Computed values

* CsPtAg (space group P4/mmm): r2SCAN unit cell volume (Z = 1) 114.4 Å³, volume per atom 38.13 Å³
* MoHfS₄ (space group Cmmm): PBEsol unit-cell volume (12 atoms) 239.6 Å³
* ScRu₂Ge (space group Fm3̄m): r2SCAN conventional cell volume 234.2 Å³, number of atoms in the cell 16, volume per atom 14.64 Å³
* MnBr₂ (space group Pnnm): r²SCAN+U+rVV10 volume of the unit cell (Z = 2) 158.5 Å³
* VSbO₅ (space group Pm): MACE-MPA-0 (machine-learned potential) cell volume V 91.84 Å³, number of formula units Z 1
* Ta₃Cr₂ (space group R3̄m): HSE06 volume of the unit cell (hexagonal axes) 230.6 Å³, number of formula units Z 3
* Sr₂MnSn₂O₈ (space group C2/m): r²SCAN+U cell volume V 363.7 Å³, number of formula units Z 2
* Zr4Pt2NiPd (space group Pm): r2SCAN volume of the conventional unit cell (8 atoms) 148.1 Å³, volume per atom 18.51 Å³
* Sc₁₂MgCo₅ (space group Immm): r2SCAN unit cell volume 711.0 Å³, number of formula units Z 2
* Ti₄AsPS₄ (space group P2/m): BEEF-vdW unit cell volume 192.5 Å³, number of atoms in the cell 10, volume per atom 19.25 Å³
* ScIrCoIn (space group F-43m): r²SCAN+rVV10 cell volume (Z = 4) 249.0 Å³
* KBi2CuS4 (space group Cmc21): r²SCAN+rVV10 unit-cell volume 773.8 Å³, number of atoms in the cell 32
* HgIn (space group R-3m): PBE unit cell volume (hexagonal axes, Z = 3) 163.8 Å³
* LiAg₂BN₂ (space group I4/mmm): PBEsol unit-cell volume 163.5 Å³, number of formula units Z 2
* Sn₃P₂ (space group Pn3̄m): PBEsol conventional cell volume 275.1 Å³, number of formula units Z 2
* Sc2BiSe (space group P-6m2): r2SCAN cell volume V 96.72 Å³, number of atoms in the cell 4
* CaSn₃As₄ (space group R3̄m): r²SCAN+rVV10 conventional cell volume (hexagonal axes, 24 atoms) 572.2 Å³
* tetragonal LaVO4 (space group I41/amd): HSE06 unit cell volume (24 atoms) 362.6 Å³
* GaSb (space group P4₂/mnm): r2SCAN cell volume 244.0 Å³, number of atoms in the cell 8, volume per atom 30.50 Å³
* ZnAl2GeAs4 (space group I-4): r²SCAN+rVV10 unit cell volume (16 atoms) 360.0 Å³, volume per atom 22.50 Å³
* SrCa3Pt (space group I4mm): r2SCAN unit-cell volume (Z = 2) 382.2 Å³, volume per atom 38.22 Å³
* BaCa2As2 (space group Cmc21): SevenNet-l3i5 (machine-learned potential) unit cell volume 634.4 Å³, number of atoms in the cell 20
* Hf₄C₃O (space group Cmmm): PBEsol cell volume V (Z = 2) 192.4 Å³, volume per atom 12.02 Å³
* Sn₂TiSiO₈ (space group Cmm2): PBE cell volume V (24 atoms) 263.7 Å³
* LaCoO₃ (space group Imma): PET-OMat-S (machine-learned potential) cell volume V 230.7 Å³, number of formula units Z 4
* CaAsH (space group R3m): BLYP cell volume (hexagonal axes, 9 atoms) 182.9 Å³, volume per atom 20.33 Å³
* CrFeCo₄Al₂ (space group R3̄m): PBEsol cell volume (hexagonal axes) 268.2 Å³, number of formula units Z 3, volume per atom 11.17 Å³
* Na₂TlGaSe₄ (space group I4̄2m): r²SCAN+rVV10 conventional cell volume (Z = 2) 386.1 Å³
* Mg₂Zn₂S₃Te (space group Amm2): PBEsol unit-cell volume (16 atoms) 368.7 Å³
* β-PbO₂ (space group P4₂/mnm): r2SCAN volume of the conventional unit cell 85.26 Å³, number of formula units Z 2, volume per atom 14.21 Å³
* Hf(SeO₃)₂ (space group P3̄): PBE volume of the unit cell 172.5 Å³, number of formula units Z 1, volume per atom 19.17 Å³
* SrNiSeO₆ (space group P312): HSE06 unit cell volume (9 atoms) 109.3 Å³